[hybrid DFT (HSE06)] monoclinic Cl2 F1 Tb1 (space group C2/c, no. 15): cell volume = 338.9 Å³, number of atoms in the cell = 16
[hybrid DFT (HSE06)] Sn3Sb2Se6 (space group P-31m): cell volume = 318.8 Å³, number of atoms in the cell = 11, volume per atom = 28.99 Å³
[WC] orthorhombic Ba1 S3 (space group Aea2, no. 41): cell volume = 436.7 Å³, number of atoms in the cell = 16
[DFT (r2SCAN)] cubic Be3 Ni1 P2 (space group Pn-3m, no. 224): cell volume = 136.6 Å³, number of atoms in the cell = 12, volume per atom = 11.38 Å³
[GFN1-xTB (tight binding)] monoclinic Al1 As2 B3 N1 P1 (space group Cm, no. 8): cell volume (16 atoms) = 202.0 Å³
[DFT-LDA] cubic ordered GaAs0.75P0.25 (space group P-43m, no. 215): cell volume (8 atoms) = 172.4 Å³
[DFT (PBEsol)] tetragonal Cu1 Hf1 Pd1 Ti1 (space group P4mm, no. 99): cell volume = 62.88 Å³, number of formula units Z = 1, volume per atom = 15.72 Å³
[r2SCAN+rVV10] monoclinic Br2 K4 O1 (space group C2/m, no. 12): cell volume = 418.3 Å³, number of formula units Z = 2
[DFT (PBEsol)] hexagonal Ru2 Si1 (space group P-62m, no. 189): cell volume (Z = 3) = 116.1 Å³, volume per atom = 12.90 Å³
[DFT (r2SCAN)] orthorhombic Al3 Ru4 Ti1 (space group Cmmm, no. 65): cell volume = 434.3 Å³, number of formula units Z = 4
[r2SCAN+U] orthorhombic O8 Ta1 V3 (space group Immm, no. 71): cell volume = 250.3 Å³, number of atoms in the cell = 24
[MACE-MPA-0 (machine-learned potential)] cubic Al4 Fe3 Mn4 Ti4 V1 (space group P-43m, no. 215): cell volume = 208.6 Å³, number of atoms in the cell = 16
[DFT (r2SCAN)] triclinic Ag1 F7 Mg2 (space group P-1, no. 2): cell volume (10 atoms) = 150.0 Å³
[DFT (r2SCAN)] tetragonal Ga4 In1 Pd3 Sr2 (space group P-4m2, no. 115): cell volume (Z = 1) = 208.6 Å³
[DFT (PBEsol)] tetragonal Ca1 La2 Mg1 (space group P4/mmm, no. 123): cell volume (4 atoms) = 134.3 Å³
[DFT (r2SCAN)] ThSi (space group Pnma): cell volume = 195.1 Å³, number of formula units Z = 4
[r2SCANh] rhombohedral In6 O12 W1 (space group R-3, no. 148): cell volume (hexagonal axes) = 695.4 Å³, number of atoms in the cell = 57, volume per atom = 12.20 Å³
[SCAN+rVV10] tetragonal Co3 Ga4 Mn1 (space group P4/mmm, no. 123): cell volume = 95.76 Å³, number of formula units Z = 1
[BEEF-vdW] ScAu4 (space group I4/m): cell volume (Z = 2) = 186.6 Å³, volume per atom = 18.66 Å³
[DFT (r2SCAN)] CaTi2Ga4 (space group I4/mmm): cell volume = 248.3 Å³, number of formula units Z = 2
[DFT-LDA] cubic ordered Sr0.25Ca0.75F2 (space group Pm-3m, no. 221): cell volume = 158.2 Å³, number of atoms in the cell = 12
[r2SCAN+rVV10] orthorhombic Cd2 Ga3 P3 Se2 (space group Imm2, no. 44): cell volume (Z = 2) = 458.6 Å³, volume per atom = 22.93 Å³
[DFT (PBE)] fluorite-type CoSi2 (space group Fm-3m): cell volume = 153.9 Å³, number of atoms in the cell = 12
[r2SCAN+rVV10] trigonal ordered Hg0.2Cd0.8Se (space group P3m1, no. 156): cell volume = 570.6 Å³, number of atoms in the cell = 20